First-principles data

At the HSE06+D3 level, NbOI2 (C2) shows a total magnetic moment of 0.00 μB/formula unit.